Calculated properties

Task: estimate the r2SCAN meta-GGA result for aluminum tantalum oxide (Al<sub>2</sub>TaO<sub>5</sub>) (P1).
Answer: formation energy -3.1 eV per atom